Simulation summary

RaMgSbH (P3m1) / SCAN+rVV10 / unit cell volume 107.5 Å³ / number of atoms in the cell 4